First-principles data

When Mo$_2$PbCaO$_8$ [I$\bar{4}$, tetragonal] is calculated with LDA, the conventional cell volume is 315.3 Å³ and the number of formula units Z is 2.
We ran GFN1-xTB (tight binding) on Al$_2$GaP$_3$ [I$\bar{4}$m2, tetragonal] and found that its volume of the unit cell (12 atoms) is 261.2 Å³.
When SnSi$_3$O$_8$ [C2, monoclinic] is calculated with MACE-MPA-0+D3(BJ) (machine-learned potential), the unit-cell volume is 363.3 Å³, the number of formula units Z is 2 and the volume per atom is 15.14 Å³.
We ran MACE-MPA-0+D3(BJ) (machine-learned potential) on Al$_3$Ga$_3$As$_3$SbP$_2$ [P31m, trigonal] and found that its unit-cell volume (12 atoms) is 273.2 Å³.
When La$_2$ICl$_2$ [C2/m, monoclinic] is calculated with r2SCAN+rVV10, the volume of the unit cell is 664.8 Å³ and the number of atoms in the cell is 20.
When ZnCu$_4$O$_3$ [C2, monoclinic] is calculated with r2SCAN, the unit cell volume is 1795 Å³ and the number of formula units Z is 20.
When Pd$_2$Ta$_2$GeSi [Pmc2$_1$, orthorhombic] is calculated with HSEsol, the unit cell volume is 179.4 Å³, the number of atoms in the cell is 12 and the volume per atom is 14.95 Å³.
We ran r2SCAN on ZnPtCaSr [F$\bar{4}$3m, cubic] and found that its cell volume (16 atoms) is 386.9 Å³.
We ran MACE-MPA-0 (machine-learned potential) on GaHg$_2$AgTe$_4$ [I$\bar{4}$, tetragonal] and found that its volume of the unit cell (Z = 2) is 553.1 Å³.
When AlFeF$_5$ [Immm, orthorhombic] is calculated with SevenNet-l3i5 (machine-learned potential), the unit cell volume (Z = 2) is 171.7 Å³.
We ran r2SCAN on Cu2MnFeS4 [Pmn21] and found that its conventional cell volume (16 atoms) is 296.8 Å³.
When InGaO3 [Cm] is calculated with PBEsol, the conventional cell volume (20 atoms) is 240.6 Å³.
When beta-Cu2HgI4 [I-42m] is calculated with rMS-RPBEl, the cell volume V is 498.9 Å³ and the number of atoms in the cell is 14.
We ran PBEsol on NdNaSe$_2$ [R$\bar{3}$m, rhombohedral] and found that its unit-cell volume (hexagonal axes) is 315.1 Å³ and its number of atoms in the cell is 12.
When SnPdRh [P6$_3$/mmc, hexagonal] is calculated with r2SCAN, the unit cell volume is 97.56 Å³ and the number of atoms in the cell is 6.
When Ga$_3$Zn$_4$B$_3$O$_{13}$ [P$\bar{4}$3n, cubic] is calculated with r2SCAN, the cell volume (Z = 2) is 505.5 Å³.
We ran PET-OMAD-S (machine-learned potential) on ScZrN2 [P4/mmm] and found that its volume of the unit cell (4 atoms) is 45.70 Å³ and its volume per atom is 11.42 Å³.
We ran r2SCAN+D3(BJ) on TiS2 [C2/m] and found that its cell volume V is 520.5 Å³, its number of formula units Z is 8 and its volume per atom is 21.69 Å³.
When V$_2$Zr$_2$C$_3$N [R$\bar{3}$m, rhombohedral] is calculated with r2SCAN+SOC, the unit cell volume (hexagonal axes) is 257.7 Å³ and the number of atoms in the cell is 24.
We ran r2SCAN on B2 PdCu [Pm-3m] and found that its conventional cell volume (2 atoms) is 26.46 Å³.
We ran PBEsol on NaLa2RuO6 [C2/m] (remark: not the ground state) and found that its cell volume V (Z = 2) is 260.6 Å³.
When Na2CeTe2F [Cmmm] is calculated with SevenNet-0 (machine-learned potential), the cell volume is 382.5 Å³ and the number of formula units Z is 2.
We ran PET-OMat-S (machine-learned potential) on Ga$_2$Al$_2$SbAs$_3$ [Cmm2, orthorhombic] and found that its volume of the unit cell is 403.8 Å³ and its number of atoms in the cell is 16.
We ran N12 on PbCdSn2Se4 [Pmmm] and found that its volume of the conventional unit cell is 209.9 Å³ and its number of formula units Z is 1.
When CoPd [R-3m] is calculated with MEAM (force field), the cell volume (hexagonal axes) is 78.95 Å³, the number of formula units Z is 3 and the volume per atom is 13.16 Å³.
We ran PET-OMAD-S (machine-learned potential) on Zn$_3$CdO$_4$ [P3m1, trigonal] and found that its conventional cell volume is 102.2 Å³, its number of atoms in the cell is 8 and its volume per atom is 12.78 Å³.
We ran LDA on barium titanium oxide [Amm2, orthorhombic] and found that its cell volume (10 atoms) is 123.9 Å³ and its volume per atom is 12.39 Å³.
We ran r2SCAN+rVV10 on Pu$_2$MnNa$_3$Se$_6$ [C2/m, monoclinic] and found that its volume of the conventional unit cell (Z = 2) is 592.6 Å³.
When Li$_2$BF$_5$ [C2/m, monoclinic] is calculated with r2SCAN, the cell volume (Z = 4) is 350.7 Å³ and the volume per atom is 10.96 Å³.
When TlInI2 [Amm2] is calculated with r2SCAN+rVV10, the conventional cell volume is 298.2 Å³, the number of atoms in the cell is 8 and the volume per atom is 37.27 Å³.
When Ni$_3$Cr [Pmmn, orthorhombic] is calculated with MACE-MPA-0 (machine-learned potential) (remark: not the ground state), the cell volume (8 atoms) is 88.97 Å³.
When ZrTaN3 [R-3] is calculated with r2SCAN, the unit-cell volume (hexagonal axes) is 365.7 Å³ and the number of atoms in the cell is 30.